Within r²SCAN shifted to the HSE06 gap, Pu2CeRb3O9 in Cm, #8 is found to have a theoretical absorption edge offset above Eg of 0.01 eV, a photon energy at which the direct absorption coefficient reaches 10 μm⁻¹ of 2.29 eV, an optical absorption coefficient for vertical transitions at a wavelength of 589 nm of 0.00 per μm and an ideal solar cell efficiency η (thickness L = 0.5 μm, direct absorption) of 17.0 %.